First-principles data

amorphous B$_{0.216}$C$_{0.784}$:H (49 at.% H, mass density 1.324 g cm⁻³) | r2SCAN+rVV10 (remark: a learned potential made the glass) | k$_{min}$(300 K) in the Cahill-Pohl model: 1.4 W/m-K | high-temperature limit of the Cahill-Pohl minimum thermal conductivity: 1.8 W/m-K | P-wave velocity V$_{P}$: 6.14 km s⁻¹ | transverse speed of sound: 3.31 km s⁻¹
Ag6 Ge1 O8 Se1 in I4$_{1}$/amd | r²SCAN | first-neighbor distance r(Se–O): 1.65 angstrom | first-neighbor distance r(Ge–O): 1.76 angstrom | first-neighbor distance r(Ag–O): 2.19 angstrom
Cs2 Hf1 Mo3 O12 in C2/c | r²SCAN | shear modulus of elasticity: 12.9 GPa | Young's modulus (Y): 32.9 GPa | Poisson coefficient: 0.28 | mass density: 4.34 g/cm3 | bulk modulus of elasticity: 20.9 GPa | universal anisotropy index A^U: 1.7
Zn12Sn5Si7N24 in C2, (11-1) surface | r²SCAN (remark: may be polar) | E$_{surf}$: 2.13 J/m^2